According to MS2, CsCl-type AgLi (Pm-3m, no. 221) (remark: doubtful) has a mean Fermi speed of 8.820 10⁵ m/s.